- CaLa2Al (P4/mmm, #123): DFT-r2SCAN volumetric mass density 4.08 g/cc
- HfTa2Se6 (C2/m): r²SCAN+rVV10 calculated electronic band gap of a single layer 0.00 eV
- LiRhF4 (Cmmm, #65): DFT-HSE06 calculated energy band gap 3.7 eV
- Sr3Cu4Zn4 (Immm, #71): DFT-r2SCAN bulk modulus B 53 GPa
- As4Se3 (tetraarsenic triselenide) (Pnma, #62): HSE06+D3(BJ) (remark: without LO-TO splitting) highest Γ-point phonon frequency 295 cm-1
- RbMgScO3 (Cmcm, #63): DFT-r2SCAN conduction-band effective mass 1.10 m₀
- ErMoB4 (Pbam, #55): GW (G0W0 from r²SCAN) (remark: 4f levels left out) calculated smallest direct band-gap energy Eg,dir 0.54 eV, Z_VBM 0.75, renormalisation factor Z at the conduction-band minimum 0.77
- Mg2ReN3 (C2/m, #12): DFT-r2SCAN calculated energy band gap 0.0 eV
- SrLa8Co2 (C2/m): DFT-r2SCAN color coordinate L* 82, CIELAB a* -2, b* coordinate in CIELAB colour space 4, C* (CIELAB color) 4
- AuAlTe2 (Cc, #9): r²SCAN+rVV10 shifted to the HSE06 gap n at 589 nm along the indicatrix axis 28° from the crystallographic c axis 3.18, refractive index along the b axis at 589 nm 3.19, index of refraction at 11° to the a-axis for a wavelength of 589 nm 3.63
- SrCa2Sb2 (P-3m1, #164): r²SCAN+rVV10 pressure coefficient of the band gap dE_g/dP -63.8 meV/GPa, calculated volume deformation potential of the band gap aV 2.10 eV, calculated dE_g^dir/d ln V -0.20 eV, bulk modulus of elasticity 32.9 GPa
- LaPt2Sn2(001) (P21/m, #11), top layer a half layer of La, then Sn: DFT-r2SCAN workfunction 2.7 eV